DFT results

| compound | symmetry | method | result |
|---|---|---|---|
| InSc$_2$Y$_4$BN$_8$ | #6 | DFT-PBE | unit cell volume 226.7 Å³; number of atoms in the cell 16; volume per atom 14.17 Å³ |
| HfMo | Cmmm | DFT-PBEsol | unit cell volume 70.90 Å³; number of atoms in the cell 4 |
| SrCaAg2Bi2 | P3m1 | r2SCAN+rVV10 | unit-cell volume 164.9 Å³; number of formula units Z 1; volume per atom 27.48 Å³ |
| SrPtIn | Pnma | MACE-MPA-0 (machine-learned potential) | unit cell volume 304.0 Å³; number of atoms in the cell 12; volume per atom 25.33 Å³ |
| Mg4La2PtLi | Amm2 | PET-OMAD-S (machine-learned potential) | volume of the conventional unit cell (Z = 2) 382.9 Å³ |
| YPt2Ga | P63/mmc | DFT-PBE | volume of the unit cell 152.3 Å³; number of atoms in the cell 8; volume per atom 19.04 Å³ |
| GaIn$_4$Sb$_5$ | #44 | PET-MAD-S 1.6 (machine-learned potential) | volume of the unit cell 674.2 Å³; number of formula units Z 2 |
| ZrCdK$_2$O$_4$ | #82 | DFT (LDA) | unit cell volume (Z = 2) 280.6 Å³ |
| Al$_2$NP | #115 | revPBE | volume of the conventional unit cell 61.37 Å³; number of atoms in the cell 4 |
| MgZn$_6$Y$_2$ | #164 | DFT-r2SCAN | unit cell volume (9 atoms) 168.2 Å³; volume per atom 18.69 Å³ |
| Ti$_3$ZrSi$_8$ | #25 | PET-OMAD-S (machine-learned potential) | unit cell volume 174.1 Å³; number of formula units Z 1 |
| Sn$_3$Ag$_2$Sr$_2$ | #63 | DFT-r2SCAN | conventional cell volume 773.9 Å³; number of formula units Z 4; volume per atom 27.64 Å³ |